Simulation summary

Crystal & Functional & Remark & Electronic dielectric constant & Static dielectric constant \\
\hline
amorphous Hf57Ti23La20 oxide & r²SCAN+rVV10 & a learned potential made the glass & 4.53 & 22.5 \\